Simulation summary

Q: What does GGA-PBEsol give for Mg2Cd4ZnSe7 (space group R3m)?
A: The unit-cell volume (hexagonal axes, Z = 3) is 1124 Å³.